Calculated properties

[rev-vdW-DF2] monoclinic Sb3GaSeS3Te2 (Cm, monoclinic): unit-cell volume = 531.4 Å³, number of formula units Z = 2
[MS-PBEl] VPd (P4/nmm): unit-cell volume (4 atoms) = 56.55 Å³
[r²SCANh] tetragonal LiBS2 (I-42d, tetragonal): unit-cell volume = 234.4 Å³, number of formula units Z = 4
[DFT (LDA)] cubic Sc6Mg2N (Fm-3m, cubic): unit-cell volume (Z = 4) = 711.4 Å³, volume per atom = 19.76 Å³
[SCAN] tetragonal Ga2TeS (P4/mmm, tetragonal): unit-cell volume = 86.25 Å³, number of formula units Z = 1
[DFT (LDA)] tetragonal Fe2SiGe (P4/mmm, tetragonal): unit-cell volume = 42.60 Å³, number of formula units Z = 1
[revPBE] bixbyite In2O3: unit-cell volume (80 atoms) = 1110 Å³
[PET-OMat-S (machine-learned potential)] orthorhombic NiPtZr2 (Amm2, orthorhombic): unit-cell volume (8 atoms) = 145.1 Å³, volume per atom = 18.14 Å³
[DFT-r2SCAN] orthorhombic IrSc3Si3 (Pnma, orthorhombic): unit-cell volume = 476.8 Å³, number of formula units Z = 4
[r²SCAN+U+rVV10] monoclinic Mn4AsBr5 (C2, monoclinic): unit-cell volume (20 atoms) = 588.6 Å³
[rVV10] monoclinic PtSnZrSe3Te3 (Cm, monoclinic): unit-cell volume = 992.2 Å³, number of formula units Z = 4, volume per atom = 27.56 Å³
[optPBE-vdW] inverse perovskite SnSr3O: unit-cell volume (Z = 1) = 138.4 Å³
[DFT-r2SCAN] Y8S7 (Fm-3m): unit-cell volume (Z = 4) = 1333 Å³
[BEEF-vdW] trigonal Ga2NbZr3N2 (P3m1, trigonal): unit-cell volume (8 atoms) = 126.7 Å³, volume per atom = 15.83 Å³
[SevenNet-l3i5 (machine-learned potential)] orthorhombic TiHfPb2O6 (Pmm2, orthorhombic): unit-cell volume = 139.4 Å³, number of atoms in the cell = 10, volume per atom = 13.94 Å³
[PET-OMat-S (machine-learned potential)] cubic CdPt4U (F-43m, cubic) (remark: not the ground state): unit-cell volume (24 atoms) = 439.6 Å³